Calculated properties

When Rb2PtC2 [P-3m1] is calculated with GGA-PBEsol, the PBEsol percentage of the other modes' thermal expansion cancelled at 300 K by phonons that stiffen on expansion is 0.0 %.